compound & symmetry & system & functional & remark & result \\
\hline
La5YAu4Zn2 & I4mm & - & MACE-MPA-0 (machine-learned potential) & without LO-TO splitting & highest optical phonon frequency at Γ 119 cm-1 \\
disodium disilicate & P21/c, No. 14 & - & DFT (r2SCAN) & - & single-axis rms displacement u_rms (Na, 298 K) 0.112 Å; single-axis rms displacement u_rms (Si, 298 K) 0.076 Å; single-axis rms displacement u_rms (O, 298 K) 0.099 Å \\
monoclinic As2Te3 (001)/orthorhombic CaH2 (001) heterojunction & - & - & r²SCAN+rVV10 with HSE06 band edges & - & VBM of the film relative to the substrate 1.13 eV; CBM of the film relative to the substrate -2.33 eV \\
Fe5Co2Al7 & C2/m, No. 12 & - & DFT (r2SCAN) & - & calculated density 5.70 g/cc; formation energy with respect to competing phases 32 meV atom⁻¹; energy of cohesion 4.43 eV atom⁻¹; density of states at the Fermi energy 0.21 per eV per atom \\
amorphous Si65B29Y6 oxynitride with 38% N & - & - & r²SCAN+rVV10 & a learned potential made the glass & site-averaged B Born charge 2.08 e; site-averaged N Born charge -2.11 e; site-averaged O Born charge -1.79 e; site-averaged Si Born charge 3.25 e; site-averaged Y Born charge 3.58 e \\
SrRh2Si & Pmmn, No. 59 & - & DFT (r2SCAN) & - & free-carrier plasma energy without interband screening 3.06 eV; smallest principal Drude plasma energy ħω_p 2.03 eV; ħω of the lowest plasmon 12.44 eV; −ε1/ε2 at 633 nm 0.05; total solar absorptance of an opaque surface 48 %; daylight transmittance of a 10 nm film 31 % \\
PbZnS2O8 & P-3, No. 147 & with the lattice vectors of BaZnS2O8 & DFT (PBEsol) & - & avg. NN distance rNN 1.653 Å; mean bond length between the Pb site and its 12 nearest neighbours 2.873 Å \\
Mo7Co6 & R-3m & - & DFT (PBEsol) & - & electronic density of states near the Fermi level (within about 0.4 eV) 1.044 states/eV per atom \\
Cs3KCd2F9 & P-3m1, No. 164 & - & DFT (r2SCAN) & - & volume per atom 19 Å³/atom \\
CuVO3F & P-1, No. 2 & - & DFT (r2SCAN) & - & volume per atom 11 Å³/atom \\
manganese orthoarsenate & P21/c, No. 14 & (10-1) surface plane & r²SCAN+U & - & surface energy 0.6 J/m^2 \\
Ca6Ni2Au & Immm & - & DFT (r2SCAN) & - & interstitial electron count per f.u. 0.85 \\